DFT results

Q: What does r2SCAN+rVV10 give for a Li2O(111) [Fm-3m]/NbBO4(100) [I41/amd] junction?
A: The work of separation is 1.45 J/m², the shortest distance across is 1.74 Å and the interface dipole is -4.69 eV.

Q: What does r2SCAN+U+rVV10 give for MoO(AsO4) in P4/n, #85?
A: The volume is 11.9 Å³ per atom.

Task: estimate the r2SCAN result for Ag2BeSiSe4 in I-4, #82.
Answer: strongest Raman line 223 cm-1, strongest Raman line percent of area 42, strongest Raman line efficiency 2200 ×10⁻⁹ per cm per sr, total Raman efficiency 5100 ×10⁻⁹ per cm per sr and mean electronic permittivity 6.87

Q: What does r2SCAN+rVV10 give for Y8SnGe3Te4 in R-3m, #166?
A: The states at the Fermi level per eV per atom of its element (Te 5p) is 0.055.

Task: estimate the r2SCAN result for LaTiRuO6 in P312, #149.
Answer: shear modulus 53 GPa and Young's modulus 143 GPa

Task: estimate the r2SCAN+rVV10 result for ThH2Cl2 in R-3m.
Answer: exfoliation energy 8.6 meV/Å², exfoliation energy 22 meV/atom and exfoliation energy from a better stacking 13.9 meV/Å²

Task: estimate the r2SCAN with HSE06 band edges result for an Al atom occupying a Be lattice site in Zn2BeO3 in Imm2, #44 (at the chemical potential limit most favorable to the defect) (remark: further charges may be stable).
Answer: formation energy with Fermi level in mid gap -0.81 eV

Q: What does r2SCAN give for Zr3TaMn8 in Cm, #8?
A: The shear modulus is 83.2 GPa, the Young's modulus is 187 GPa, the Poisson ratio is 0.12, the density is 7.75 g/cm³, the hydrostatic bulk modulus is 82.4 GPa and the universal anisotropy index is 0.07.

Q: What does r2SCAN+rVV10 with HSE06 band edges give for a missing I atom in rhombohedral bismuth triiodide (remark: further charges may be stable)?
A: The emission width at 300 K (hole capture at charge -1) is 0.41 eV.

Q: What does r2SCAN give for SrCo4Ge6 in I-42m, #121?
A: The resistivity times mean free path along worst axis is 61.3 ×10⁻¹⁶ Ω m².

Q: What does r2SCAN+rVV10 give for C10H16N2S2 in C2/c?
A: The hole mass (at 10° from the normal to the bc plane) is 4.0 m_e, the hole mass (along b) is 17 m_e and the hole mass (at 10° from c) is 31 m_e.

Task: estimate the r2SCAN+rVV10 result for Tl2CuI3 in Pnnm, #58.
Answer: electron mass (along c) 0.25 m_e, electron mass (along a) 0.27 m_e and electron mass (along b) 0.30 m_e

Q: What does r2SCAN+rVV10 with HSE06 band edges give for the Ga2AsP(112) [P-4m2] [zincblende (110)]/WS2(0001) [P63/mmc] interface?
A: The valence offset (film less substrate) is 0.04 eV and the conduction offset (film less substrate) is 0.30 eV.

Q: What does r2SCAN give for Hf2ZrZn in P4mm, #99?
A: The width of hyperbolic range is 0.00 eV and the mean interband ε2 from 800 to 2500 nm is 34.

Task: estimate the r2SCAN+rVV10 result for Y8InS4 in I4/m, #87.
Answer: shear modulus 40.2 GPa, Young's modulus 102 GPa, Poisson ratio 0.26, density 4.83 g/cm³, hydrostatic bulk modulus 71.0 GPa and universal anisotropy index 0.43

Q: What does r2SCAN give for Ti3Pt2Au in P4/mmm, #123?
A: The log moment slope with log volume is 0.78 and the hydrostatic bulk modulus is 186 GPa.

Q: What does r2SCAN+rVV10 give for C11H14BrKN4O2Pt in C2/m, #12 (remark: elastically unstable)?
A: The elastic constant (C11) is 37.1 GPa, the elastic constant (C12) is 7.2 GPa, the elastic constant (C13) is 12.9 GPa, the elastic constant (C22) is 31.8 GPa, the elastic constant (C23) is 10.3 GPa and the elastic constant (C33) is 15.6 GPa.

Task: estimate the r2SCAN result for CaBiIn2O6 in R3.
Answer: distance to the next valence band of its spin 1.21 eV

Q: What does r2SCAN give for ScZn11 in I41/amd, #141?
A: The plasma frequency is 3.86 eV, the rms Fermi velocity is 6.10 ×10⁵ m/s, the resistivity times mean free path is 21.7 ×10⁻¹⁶ Ω m², the lowest plasma frequency is 3.55 eV, the highest plasma frequency is 4.42 eV and the resistivity times mean free path along best axis is 17.2 ×10⁻¹⁶ Ω m².

Q: What does PBEsol give for Ti4GePN2 in P-6m2, #187?
A: The elastic constant C33 is 358.2 GPa, the elastic constant C44 is 161.2 GPa, the Poisson's ratio (Hill average) is 0.245, the longitudinal speed of sound in a polycrystal is 7.992 km/s, the transverse speed of sound in a polycrystal is 4.642 km/s and the elastic Debye temperature is 666.5 K.

Task: estimate the r2SCAN result for GaRhMoO6 in P42nm.
Answer: electron density of states mass 1.6 m_e, effective density of conduction states at 300 K 5.3e+19 per cm³, distance to the next conduction band 0.37 eV, hole mass 3.5 m_e, hole density of states mass 13 m_e and effective density of valence states at 300 K 1.2e+21 per cm³

Task: estimate the r2SCAN shifted to the HSE06 gap result for Sr2BeUS5 in Cmc21, #36.
Answer: calculated onset above band gap 0.10 eV and onset of direct absorption at 10 per μm 2.50 eV

Task: estimate the r2SCAN+rVV10 result for the Bi(0001)/LaScO3(001) (orthorhombic perovskite type) interface (remark: this method failed a lab check: a work of adhesion's change between two substrates).
Answer: work of separation 0.380 J/m², work of adhesion (at most twice the metal's surface energy) 0.382 J/m² and contact angle 76.8 degrees

Q: What does PBEsol give for a neutral missing Se atom (next to 3 Ge and 3 Sn) in Sn3Ge5Se2Te6 in Cm, #8 (simulation box of 48 atoms)?
A: The calculated gap between filled and empty levels is 0.000 eV.